## Cr$_{3}$NiSb$_{4}$ [P$\bar{3}$m1, trigonal], Mössbauer hyperfine parameters of 121Sb
r2SCAN results
mean isomer shift δ with respect to InSb: 0.68 mm/s

## MnPd12Sb3 [P4/mmm], 121Sb Mössbauer spectrum
r2SCAN results
mean isomer shift δ with respect to InSb: 0.51 mm/s

## Zr2GaSb3 [P-4m2], 121Sb Mössbauer spectrum
r2SCAN results
mean isomer shift δ with respect to InSb: 0.62 mm/s

## Sb$_{2}$XeF$_{16}$ [P$\bar{1}$, triclinic], Mössbauer hyperfine parameters of 121Sb
r²SCAN+rVV10 results
mean isomer shift δ with respect to InSb: 9.69 mm/s

## RaSb [P$\bar{6}$2m, hexagonal], Mössbauer hyperfine parameters of 121Sb
r²SCAN+rVV10 results
mean isomer shift δ with respect to InSb: 0.40 mm/s